Computed values

La3(BO3)S3 [P-1], valence-band holes | r2SCAN with spin–orbit coupling | thermoelectric power (TEP) at room temperature with doping of 1e+18 per cubic centimetre 530 uV/K | thermoelectric power (TEP) at room temperature with doping of 1e+19 per cubic centimetre 335 uV/K | thermoelectric power (TEP) at room temperature with doping of 1e+20 per cubic centimetre 159 uV/K | thermoelectric power (TEP) at room temperature with doping of 1e+21 per cubic centimetre 38 uV/K